When Ga₂Ca₂Si [C2/m] is calculated with DFT (r2SCAN), the bulk modulus is 53 GPa.